{"compound": "Sc6C2NS2", "space_group": "C2/m, #12", "method": "DFT (r2SCAN)", "nearest neighbours (Sc–N) [Å]": 2.28, "nearest neighbours (Sc–C) [Å]": 2.29, "nearest neighbours (Sc–S) [Å]": 2.59}